## monoclinic SiTe₂O₈ (001) surface [P2, No. 3]
r²SCAN results
remark: may be polar
surface energy: 1.54 J/m²

## Mn3As2 [C2/m], (20-1) surface, ending in half a plane of Mn over MnAs
r²SCAN results
surface energy: 0.79 J/m²

## cubic RaF₂ (110) surface [Fm-3m, No. 225]
r2SCAN+rVV10 results
surface energy: 0.51 J/m²

## rhombohedral AlSi₂As (11-23) surface [R3m, No. 160]
r²SCAN results
remark: may be polar
surface energy: 1.31 J/m²

## TlO(OH) [Pmn21], (110) surface
r2SCAN+rVV10 results
surface energy: 0.88 J/m²

## trigonal AgC₂N₃ (11-22) surface [P3₁21, No. 152]
r2SCAN+rVV10 results
surface energy: 0.28 J/m²

## CuAu-ordered AlInAs₂ (100) surface [P-4m2, No. 115]
r2SCAN+rVV10 results
surface energy: 0.83 J/m²

## Cu6AuGe [P-6m2], (20-21) surface
r²SCAN results
surface energy: 1.31 J/m²